DFT results

1. NaTlTcBr6 (P-31c): r²SCAN+rVV10 volume of the unit cell (18 atoms) 582.3 Å³